crystal	space group	case	functional	remark	result
Ti$_{4}$ON	I4$_{1}$md, No. 109	-	DFT-r2SCAN	-	density ρ 5.01 g cm⁻³
ZrVSi/H-terminated diamond(001) interface	-	-	r2SCAN with HSE06 band edges	this method failed its lab check	n-type Schottky barrier height 4.94 eV; p-type Schottky barrier height 0.35 eV
Ag(111)/La$_{2}$SiO$_{5}$(−101) (X1 oxyorthosilicate structure) stack	-	-	r2SCAN+rVV10 with HSE06 band edges	-	n-type Schottky barrier height 2.93 eV
orthorhombic Y$_{3}$TaO$_{7}$(100)/cubic SrZrO$_{3}$(110) junction	-	-	r2SCAN+rVV10	-	W$_{sep}$ 1.64 J m⁻²; shortest distance across the interface 2.06 Å; interface dipole barrier -1.07 eV
Sc4RhZn2In	R-3m	-	DFT-r2SCAN	-	wavelength of the dip in reflectivity 480 nm; reflectivity at the dip 41 %
Ca₂FeMgO₁₂Si₄	C2, #5	-	DFT-HSE06	-	max. abs. magnetic moment per Fe atom (within atomic spheres) 3.48 μ_B
Ti3P-type Nb$_{3}$Si	P4$_{2}$/n, No. 86	neutral vacancy on the Nb sublattice, site 8g at 0.1 0.23 0.02, Nb-rich	DFT-r2SCAN	-	formation energy of the unrelaxed defect 3.47 eV; change in net magnetic moment 0.0 μ_B
Cr$_{3}$Al$_{4}$Ga$_{4}$	Cm, No. 8	-	PET-OMat-S (machine-learned potential)	-	V/N 14 Å3/atom
BaEuGa$_{4}$O$_{8}$	Imm2, No. 44	-	DFT-r2SCAN	-	μ_0M_s 0.39 T; spin polarization ratio at the Fermi level 91 %
Ba$_{2}$Zn$_{3}$Ga$_{4}$Sn	P-4m2, No. 115	-	DFT-r2SCAN	-	average Ba Bader charge 1.21 e; average Zn Bader charge -0.23 e; average Ga Bader charge -0.35 e; average Sn Bader charge -0.30 e
Ge$_{40}$Te$_{22}$Se$_{38}$ glass (at.%)	-	-	r2SCAN+rVV10	a learned potential made the glass; its conductivities tend to be high	Cahill minimum lattice thermal conductivity at 300 K 0.29 W/m-K; Cahill-Pohl lower limit to the thermal conductivity at high T 0.29 W/m-K; longitudinal elastic wave speed 2.41 km/s; transverse sound velocity 1.32 km/s
Föppl-structure Li$_{2}$O$_{2}$	-	O-site Cl	r2SCAN with HSE06 band edges	-	zero-phonon line (ZPL) for hole capture at q = -1 2.25 eV; relaxation energy E$_{rel}$ (hole capture, initial charge -1) 1.18 eV; classical activation barrier to radiationless hole capture at a centre of charge -1 0.24 eV; photoluminescence peak energy for radiative recombination of a valence-band hole with the defect in charge state -1 1.06 eV